First-principles data

HgTe₂ [No. 205] by r2SCAN+rVV10 → calculated VBM–CBM gap 0.0 eV
CuHg2BS4 [I-4], Mn on Cu's site by r2SCAN with HSE06 band edges (remark: further charges may be stable) → unpaired-spin count for q = +1 5
Na₄AuBr₃ [No. 65] by PET-OMAD-S (machine-learned potential) → softest optical mode frequency at q = 0 (negative if unstable) 33.54 cm⁻¹
Na₃P₄ [No. 167] by DFT (r2SCAN) → average electron effective mass 1.10 m₀
Cs₂Te₂ (010) [No. 55], Cs-terminated, with Te beneath, from the bulk band edges by hybrid DFT (HSE06) → surface electron affinity χ 1.4 eV
CdTe(110) on BeTe(110) by r2SCAN+rVV10 → interfacial work of separation 0.09 J m⁻², shortest film–substrate distance 2.59 Å, interface dipole barrier -0.16 eV
MnTiF₆ (manganese hexafluorotitanate) [No. 225], +2% uniaxial strain along [111] by hybrid DFT (HSE06) (remark: without LO-TO splitting) → top zone-centre optical mode 660 cm⁻¹
AgVOF₄ [No. 14], hole carriers by HSE06 + SOC (remark: The holes are so heavy that they may hop rather than move in bands, which the calculation assumes) → thermopower S with 1e+18 carriers/cm³ at 600 K 785 uV/K, thermopower S with 1e+19 carriers/cm³ at 600 K 587 uV/K, thermopower S with 1e+20 carriers/cm³ at 600 K 388 uV/K, thermopower S with 1e+21 carriers/cm³ at 600 K 187 uV/K
Zn₆S₅Te [No. 8] by hybrid DFT (HSE06) → enthalpy of formation -0.9 eV per atom
Cs₄Au₃Tl [No. 25] by DFT (r2SCAN) → L* 57, redness (a*) -2, CIELAB yellow-blue coordinate b* -6, CIELAB chroma C* 6
amorphous Al-Si-B-O (cation ratio Al:Si:B = 61:25:14) by r2SCAN+rVV10 (remark: a learned potential made the glass) → high-frequency dielectric constant 2.53, ε_static 6.46
LaAuZn₃ [No. 63] by DFT (r2SCAN) → interband contribution to ε2 at 3 eV 6.7, interband contribution to ε2 at 5 eV 7.5
C₇H₈S [No. 14] by r2SCAN+rVV10 → elastic tensor component C46 -0.3 GPa
LaMo₆S₈ (lanthanum molybdenum sulfide) [No. 148] by DFT (r2SCAN) → La 5d partial density of states at the Fermi level per eV per La atom 0.15, La 4f partial density of states at the Fermi level per eV per La atom 0.068, Mo 4d partial density of states at the Fermi level per eV per Mo atom 0.78, S 3p partial density of states at the Fermi level per eV per S atom 0.21
SnTe (tin telluride) [No. 62] by DFT (r2SCAN) → shear modulus 13 GPa, modulus of elasticity 31 GPa; vs observed: SnTe (Fm-3m): shear modulus 19.7 GPa (ultrasonic pulse echo), Young's modulus 51.2 GPa (ultrasonic pulse echo)
LaPdAs [No. 187] by DFT (r2SCAN) → modulus of the arsenic nuclear quadrupole coupling e²Qq/h 72.2 MHz, frequency of the uppermost As NQR line 36.1 MHz